DFT results

At the DFT-r2SCAN level, Sr2NiRh intermetallic (#160) shows a unit-cell volume (hexagonal axes, 12 atoms) of 369.1 Å³.

According to MACE-MPA-0 (machine-learned potential), V5MoMn4 intermetallic (#123) has a unit cell volume (10 atoms) of 124.8 Å³.

According to r2SCAN+rVV10, cubic Rb2HfI6 has a cell volume of 1508 Å³ and a number of formula units Z of 4.

According to PET-OMat-S (machine-learned potential), S5 Se3 Zn8 (#156) has a unit-cell volume of 343.3 Å³ and a number of formula units Z of 1.

According to DFT-PBE, NaLiClI (R3m) has a conventional cell volume (hexagonal axes) of 305.8 Å³, a number of formula units Z of 3 and a volume per atom of 25.48 Å³.

According to r2SCAN+U, the manganese chromium oxide MnCr2O6 (#2) has a volume of the unit cell of 178.2 Å³ and a number of atoms in the cell of 18.

According to DFT-r2SCAN, W8Al intermetallic (#139) has a unit cell volume (18 atoms) of 283.7 Å³ and a volume per atom of 15.76 Å³.

At the r2SCAN+rVV10 level, NaPb2Sn intermetallic (#123) shows a cell volume V (Z = 1) of 110.9 Å³ and a volume per atom of 27.73 Å³.

According to DFT-PBEsol, CoZn6Pd intermetallic (#123) has a unit cell volume (Z = 1) of 104.1 Å³.

According to r2SCAN+rVV10, CrW2Te2Se4 (Pc) has a unit cell volume (18 atoms) of 400.5 Å³.

According to DFT-r2SCAN, Mg2Ni3Pt intermetallic (#166) has a unit cell volume (hexagonal axes, 54 atoms) of 744.1 Å³ and a volume per atom of 13.78 Å³.

At the SCAN+rVV10 level, Pd4Sn intermetallic (#10) shows a conventional cell volume (Z = 1) of 85.54 Å³ and a volume per atom of 17.11 Å³.

At the DFT-PBEsol level, ZrCdGa2 intermetallic (#123) shows a conventional cell volume of 71.17 Å³, a number of atoms in the cell of 4 and a volume per atom of 17.79 Å³.

At the r2SCAN+rVV10 level, Cl1 I1 Zn1 (#25) shows a unit-cell volume of 89.25 Å³, a number of formula units Z of 1 and a volume per atom of 29.75 Å³.

At the DFT-PBEsol level, Co1 P1 Se1 (#198) shows a unit-cell volume (12 atoms) of 168.3 Å³.

At the vdW-DF3-opt1 level, the zirconium rhodium bismuth antimonide Zr4Rh4BiSb3 (#215) shows a cell volume V of 250.4 Å³ and a number of formula units Z of 1.

At the DFT-PBEsol level, the aluminum bismuth vanadium oxide AlBiV2O8 (#2) shows a cell volume V (Z = 2) of 269.0 Å³ and a volume per atom of 11.21 Å³.

At the r2SCAN+U level, Pb2ZrMoO6 (C2) shows a cell volume (Z = 2) of 279.4 Å³.

At the B3LYP level, Au17InAl18S36 (Amm2) shows a conventional cell volume (Z = 2) of 2951 Å³.

At the DFT-PBEsol level, Ba1 Fe1 Lu1 O6 Sr1 (#216) shows a unit cell volume (40 atoms) of 513.2 Å³.

According to DFT-PBEsol, rock-salt VN (Fm-3m) has a volume of the unit cell (8 atoms) of 68.30 Å³.

At the GFN1-xTB (tight binding) level, 8H-SiC shows a unit cell volume (Z = 8) of 180.5 Å³ and a volume per atom of 11.28 Å³.

At the HISS level, MnCo2In3 (P4/mmm) (remark: doubtful: it relaxed to a cell whose proportions differ from the given one's by over 8%) shows a cell volume V (Z = 1) of 112.6 Å³ and a volume per atom of 18.76 Å³.

At the rVV10 level, monoclinic benzene (C6H6) (#14) shows a volume of the conventional unit cell (Z = 2) of 217.3 Å³ and a volume per atom of 9.054 Å³.

According to PET-OMAD-S (machine-learned potential), the zirconium molybdenum silicide ZrMoSi (#62) has a conventional cell volume of 197.9 Å³, a number of formula units Z of 4 and a volume per atom of 16.49 Å³.

At the DFT-r2SCAN level, rock-salt HfN (Fm-3m) shows a unit cell volume (Z = 4) of 92.67 Å³.

According to PET-OMat-S (machine-learned potential), the yttrium chromium manganese oxide Y2CrMnO6 (#14) (remark: not the ground state) has a cell volume V (Z = 2) of 229.7 Å³ and a volume per atom of 11.48 Å³.

According to r2SCAN+U, the gadolinium copper tantalum oxide Gd7Cu16TaO32 (#1) has a cell volume V of 627.2 Å³, a number of formula units Z of 1 and a volume per atom of 11.20 Å³.

According to PET-OMat-S (machine-learned potential), CaCu2Sn2 intermetallic (#139) has a unit cell volume of 218.5 Å³ and a number of formula units Z of 2.

At the DFT (LDA) level, the barium strontium titanium oxide BaSrTi2O6 (#123) shows a cell volume (10 atoms) of 118.2 Å³ and a volume per atom of 11.82 Å³.

At the DFT-HSE06 level, the indium gallium aluminum oxide In2GaAlO4 (#82) shows a unit cell volume of 247.3 Å³ and a number of formula units Z of 2.

At the DFT-PBEsol level, UMoB4 (Cmmm) shows a volume of the conventional unit cell of 244.8 Å³ and a number of atoms in the cell of 24.